Simulation summary

Crystal	Symmetry	Case	Method	Remark	Result
LiCaRuF6	P-31c	-	HSE	-	maximum absolute local magnetic moment on Ru (atomic-sphere integration) 0.67 Bohr magnetons
Y6IrSe5	#12	-	r²SCAN	-	plasma frequency 1.98 eV; Fermi velocity v_F (rms) 2.54 ×10⁵ m/s; λ × ρ_0 33.6 ×10⁻¹⁶ Ω m²; lowest plasma frequency ω_p 1.58 eV; plasma frequency along the direction where it is highest 2.17 eV; ρλ product along the best axis 27.5 ×10⁻¹⁶ Ω m²
VFe2Pd4Pt2	#12	-	r²SCAN	doubtful	volume per atom 14 Å³ per atom
FePd2Cu	#123	-0.75% uniaxial strain along [001]	MACE-MPA-0 (machine-learned potential)	-	E_strain 0.209 meV/atom; tension-positive uniaxial stress -0.631 GPa